First-principles data

[PBE] HfSiO4 (I41/amd) (remark: doubtful: it includes the strain energy of another functional's geometry): formation energy from the elements = -3.17 eV atom⁻¹; vs expt.: formation enthalpy -2050.6 kJ/mol, or -3.5422 eV/atom (hafnon (zircon structure), 298 K, drop solution calorimetry)